1. glassy Si₆₄N₂₁O₇H₈ (density 2.140 g/cm³): r2SCAN with HSE06's shift (remark: a learned potential made the glass; this method failed a lab check: refractive index) RI at 633 nm 2.992
2. glassy 76.5ZnO·23.5In₂O₃: r2SCAN with HSE06's shift (remark: a learned potential made the glass) RI at 633 nm 2.156